Compound, Symmetry, Case, Theory, Result
CdZn3Te4, No. 215, conduction-band electrons, r2SCAN with spin–orbit coupling, "highest power factor over relaxation time (with a coefficient of at least 100 microvolt per K, 600 K) 3.5 ×10¹⁰ W/(m K² s)"
HfZrCO, No. 160, -, HSE06, density of states within about 0.2 eV of the Fermi level 0.060 states/eV per atom